DFT results

r2SCAN meta-GGA predicts that tetragonal Al2Y3 (space group P42/mnm) has a conventional cell volume of 520.5 Å³ and a number of atoms in the cell of 20. MACE-MPA-0 (machine-learned potential) predicts that Sr2IrSnN2 (space group Pmmm) has a volume of the unit cell of 121.0 Å³ and a number of formula units Z of 1. PET-OMat-S (machine-learned potential) predicts that trigonal Al3CuIr (space group P3m1) has a cell volume V of 77.76 Å³ and a number of formula units Z of 1. r²SCAN+rVV10 gives tetragonal AgLi5As2 (space group I-42d) a unit cell volume (Z = 4) of 468.5 Å³.